Computed values

compound	symmetry	system	functional	remark	result	experiment
Ni3InSnSe2	#166	-	DFT-r2SCAN	-	calculated energy gap 0.00 eV	-
MnFeV2O6	#1	-	r2SCAN+U	-	volume 10.5 Å³ per atom	-
CoRhTe4	#10	-	r2SCAN+rVV10	-	B0 55 GPa	-
Ca2NiPd2	#71	-	DFT-r2SCAN	-	second-largest principal plasma energy ħω_p as a fraction of the largest 0.95; solar absorptivity of a planar surface 45 %; luminous transmittance in daylight (10 nm film) 34 %; −ε′/ε″ (633 nm) 0.26; spectral reflectance at 633 nm 53 %; absolute reflectance anisotropy between polarizations at 633 nm 33 points	-
RbMg2Cd2Sb3	Pmmm	-	DFT-HSE06	-	calculated energy gap 0.80 eV	-
(101) scheelite-type LiBiF4 surface	-	F-terminated, with Li beneath, from the bulk band edges	DFT-HSE06	-	surface electron affinity χ 2.23 eV	-
Ag5Zn4	#139	-	DFT-r2SCAN	-	optical dielectric constant (real part, 633 nm) -16; imaginary relative permittivity (2nk) at 633 nm 7.5	-
La2YCo	#62	-	DFT-r2SCAN	-	hyperbolic window width ΔE 0.00 eV; C* value in CIELAB colour space 2; CIE L* 82.9; red–green coordinate a* -1; b* component in CIE L*a*b* color space 2; smallest principal value of ħω_p 1.53 eV	-
Bi2SbTe	#166	-	PBEsol + SOC	-	superconducting gap Δ 0.39 meV; relative spread of SC gap values 41 %; London penetration depth λL 38 nm; coherence length 340 nm; phonon-enhanced Sommerfeld coefficient 8.0 mJ/(K² mol of formula units); N_↑(EF) + N_↓(EF) 0.49 per eV per atom	-
C13H18N2O7	P1	-	r2SCAN+rVV10	-	rigidity modulus 6.9 GPa; E-modulus 18.1 GPa; Poisson's coefficient ν 0.31; D_calc 1.52 g cm⁻³; incompressibility K 14.6 GPa; elastic anisotropy index Aᵁ 3.9	-
RbTh2(PO4)3	#15	-	DFT-r2SCAN	-	energy above the convex hull 0.0 meV atom⁻¹; E_coh per atom 6.30 eV per atom; D_calc 5.64 g cm⁻³; ΔHf (incl. SOC) -3.139 eV per atom	RbTh2(PO4)3 (monoclinic, Cc): density = 5.804 g/cm³ (X-ray diffraction)
monoclinic Cu2SiS3	-	Rh dopant on a Si site (RhSi)	the study of a defect (r2SCAN, along one configuration coordinate)	-	full width at half-maximum (FWHM) of the defect-related PL band at 300 K 0.16 eV	-
Cu5Mn2O2(PO4)4	#5	-	r2SCAN+U	-	average net Bader charge per Cu atom 1.30 e; average net Bader charge per Mn atom 1.92 e; average net Bader charge per P atom 3.89 e; average net Bader charge per O atom -1.44 e	-
RbFeMo2O8 (rubidium iron molybdate)	#164	-	r2SCANh	in its own antiferromagnetic order	magnetic moment per atom 0.00 Bohr magnetons per atom	-
PtRu2O6	#164	-	DFT-r2SCAN	-	TMF 271 K; magnon velocity (minimum) 12 km/s	-
LaAg2As2	#139	-	DFT-r2SCAN	-	principal component of the electric field gradient at the arsenic site 19.4 ×10²¹ V/m²; EFG asymmetry parameter η at the As site 0.00; magnitude of the As quadrupole coupling constant 146 MHz; frequency of the uppermost As NQR line 72.8 MHz	-
Zr10C9	#15	-	DFT-r2SCAN	-	elastic stiffness constant C44 158 GPa; elastic stiffness constant C55 163 GPa; elastic stiffness constant C66 160 GPa; elastic stiffness constant C15 0.2 GPa; elastic stiffness constant C25 -5.7 GPa; elastic stiffness constant C35 7.4 GPa	-
Al4PAsSb2	I-4	-	SOGGA11-X	-	calculated largest spacing between adjacent energy levels near the Fermi level 3.413 eV; calculated energy separation between the highest filled and lowest empty states 3.413 eV	-
SrPdSi2	#63	-	DFT-r2SCAN	-	electronic density of states at the Fermi level N(EF) 0.41 per eV per atom	-
C5H7N11O6	#2	at 2 GPa	TM	doubtful	average electron effective mass 5.28 m₀	-
La2RhIrGe2	#26	-	DFT-r2SCAN	-	optical dielectric constant (real part, 633 nm) 2.9; imaginary relative permittivity (2nk) at 633 nm 14	-
Sc3Ge2	#127	-	DFT-r2SCAN	-	principal component of the electric field gradient at the germanium site 9.66 ×10²¹ V/m²; EFG asymmetry parameter η at the Ge site 0.25; magnitude of the Ge quadrupole coupling constant 45.8 MHz; frequency of the uppermost Ge NQR line 7.60 MHz	-
La4SeS3O4	#8	at 6 GPa	PBEsol+D3	doubtful	orientationally averaged effective hole mass (harmonic average) 0.868 m₀	-
MoCrFe4	#216	-	DFT-r2SCAN	-	volume-specific absorption cross-section σ_abs/V of a small sphere in H₂O (400–700 nm) 11 μm²/μm³; volume-specific absorption cross-section σ_abs/V of a small sphere in H₂O (700–1350 nm) 2.8 μm²/μm³	-
RbGdMnTe3	#63	-	r2SCAN+rVV10	-	Gd-projected spin moment magnitude from a calculation with spin-orbit coupling 7.01 μ_B; Mn-projected spin moment magnitude from a calculation with spin-orbit coupling 4.26 μ_B	-
ZrZn/3C-SiC(001) Schottky junction	-	-	DFT-r2SCAN	-	interfacial energy σ 1.67 J m-2	-
SrAl4O7 (strontium dialuminate)	#15	Al self-interstitial (Al_i), in the growth that favours it most	r2SCAN with HSE06 band edges	further charges may be stable	formation energy (EF = Eg/2) 0.81 eV	-
Mn4RhCo3	I4/mmm	neutral Co-on-Rh antisite, 32-atom cell	DFT-r2SCAN	-	density of states within about 0.4 eV of the Fermi energy 0.783 states/eV per atom; spin polarisation of the electronic states near the Fermi level 57.04 %; net spin magnetization integrated over the cell 65.27 μ_B; maximum atom-resolved spin moment 3.253 μ_B	-
MgPd4Ag	#65	-	DFT-r2SCAN	-	ε2 at 3 eV excluding the intraband (Drude) term 9.2; ε2 at 5 eV excluding the intraband (Drude) term 4.9	-
TiCo5Ga2	I4/mmm	-	DFT-r2SCAN	-	electron occupation of the 4p subshell per gallium atom 2.6; mean energy of the filled gallium 4p states measured from the Fermi level -4.27 eV	-
Zr2MoRh	P4/mmm	-	SCAN	-	volume 17.9 Å³ per atom	-
Sr3Mg2Cu2As4	#164	-	PET-OMat-S (machine-learned potential)	-	min. optical phonon freq. at Γ (imag. as negative) 52.01 cm⁻¹; mean κ_lat (T = 300 K) 3.642 W/(m·K); phonon thermal conductivity perpendicular to the c-axis at 300 K 4.056 W/(m·K); c-axis lattice thermal conductivity at 300 K 2.814 W/(m·K); directionally averaged lattice thermal conductivity at 300 K without isotope scattering 3.674 W/(m·K)	-